DFT results

We ran PBEsol on ordered NiP0.5As0.5 (#12) and found that its unit cell volume is 207.7 Å³ and its number of atoms in the cell is 16.

We ran PBEsol on Pt5W (#65) and found that its unit cell volume (12 atoms) is 180.9 Å³.

We ran PBE on GeSi3Ti2V2 (#25) and found that its unit cell volume is 114.5 Å³ and its number of formula units Z is 1.

When K2Li2NbAlAs4 (C222) is calculated with r2SCAN, the conventional cell volume (Z = 2) is 483.6 Å³.

When Hf2MoWO10 (Cm) is calculated with PBEsol, the unit cell volume is 378.4 Å³ and the number of formula units Z is 2.

When Sr4CoFeN4 (P21/m) is calculated with r2SCAN, the unit cell volume (20 atoms) is 360.8 Å³.

We ran optB88-vdW on In (Cmcm) and found that its conventional cell volume (4 atoms) is 111.2 Å³.

When Au3Ca2Ga4In (#115) is calculated with PBEsol, the unit cell volume (Z = 1) is 203.9 Å³.

When Al3CuIrNi (#63) is calculated with SevenNet-0 (machine-learned potential), the cell volume V (Z = 4) is 324.2 Å³.

When Br2CdI2Mg (#25) is calculated with LDA, the conventional cell volume is 203.6 Å³, the number of formula units Z is 1 and the volume per atom is 33.94 Å³.

When wurtzite AlN (P63mc) is calculated with PET-OMat-S (machine-learned potential), the volume of the conventional unit cell (4 atoms) is 42.53 Å³ and the volume per atom is 10.63 Å³.

When LaB3O6 (C2/c) is calculated with HSE06, the unit cell volume (40 atoms) is 422.8 Å³.